Crystal & Symmetry & Method & Remark & Formation enthalpy [eV atom⁻¹] & experiment \\
\hline
Na6NpO6 & R-3 & r2SCAN meta-GGA & - & -2.21 & - \\
hexagonal CrH & - & RPBE & - & 0.07 & formation enthalpy -0.031 eV/atom (298 to 423 K) \\
Ti$_8$Nb$_2$CrSb$_5$ & No. 97 & DFT (PBEsol) & - & -0.45 & - \\
Y$_2$NiF$_8$ & No. 12 & r2SCAN+U & - & -3.85 & - \\
HfNb$_2$WN$_4$ & No. 187 & DFT (PBEsol) & - & -1.12 & - \\
Y$_3$Mn$_3$S$_8$ & No. 166 & r2SCAN meta-GGA & - & -1.71 & - \\
CaMgAg & C2/m & r2SCAN meta-GGA & - & -0.24 & - \\
Hf$_3$TiFe$_2$ & No. 38 & r2SCAN meta-GGA & doubtful & -0.04 & - \\
V2W3Mo2 & C2/m & r2SCAN meta-GGA & - & -0.09 & - \\
Fe$_2$CoPd$_2$ & No. 139 & r2SCAN meta-GGA & - & -0.15 & - \\
GePbMg2O4 & Pmm2 & rev-vdW-DF2 & - & -1.80 & - \\
hR24-WB$_3$ & - & rVV10 & doubtful: it includes the strain energy of another functional's geometry & -0.26 & - \\
TlGeP & No. 156 & r2SCAN meta-GGA & - & 0.12 & - \\
SrCe3Hg4 & Im-3m & HSE06 hybrid DFT & doubtful: it includes the strain energy of another functional's geometry & -0.75 & - \\
Ca$_2$Nb$_3$O$_8$ & No. 12 & r2SCAN meta-GGA & - & -2.98 & - \\
Sn$_2$Cl$_3$F & No. 12 & r2SCAN+rVV10 & - & -1.43 & - \\
HfFe$_2$Si$_2$ & No. 57 & r2SCAN meta-GGA & - & -0.54 & - \\
Zn$_2$Sn$_2$Sb$_3$As & No. 5 & r2SCAN+rVV10 & - & -0.11 & - \\
Rb$_4$Br$_3$F & No. 13 & r2SCAN+rVV10 & - & -2.16 & - \\
NbZrN2 & P-6m2 & DFT (PBEsol) & - & -1.62 & - \\
Bi$_2$AmO$_4$I & No. 123 & r2SCAN meta-GGA & - & -1.90 & - \\
BaRuGe & No. 129 & r2SCAN+rVV10 & - & -0.50 & - \\
Pb$_2$Hg$_2$S$_3$Se & No. 166 & PET-OMAD-S (machine-learned potential) & - & -0.29 & - \\
MgGa$_2$Al & No. 62 & r2SCAN meta-GGA & - & -0.06 & - \\
Hg4S3Te & Pmn21 & r2SCAN meta-GGA & - & -0.21 & - \\
HfSe$_2$S & No. 11 & HSE06+D3 & - & -1.30 & - \\
Pd$_4$Pt$_3$ & No. 44 & PET-OMat-S (machine-learned potential) & - & -0.03 & - \\
RuAgAs & P4/nmm & r2SCAN meta-GGA & - & -0.14 & - \\
LaPtAuIn & No. 216 & r2SCAN meta-GGA & - & -0.80 & - \\
CrNi$_4$ & No. 87 & r2SCAN meta-GGA & doubtful: it includes the strain energy of another functional's geometry & 0.10 & - \\
KNbTeO$_6$ & No. 46 & r2SCAN meta-GGA & - & -2.04 & - \\
BaNdAgTe2Se & Cmcm & r2SCAN+rVV10 & - & -1.62 & - \\